Calculated properties

Task: estimate the r2SCAN result for Co<sub>2</sub>Se<sub>3</sub>S (R-3).
Answer: net moment 2.00 μB/formula unit

Task: estimate the r2SCAN result for Ti2N2F (C2/m).
Answer: net moment 0.00 μB/formula unit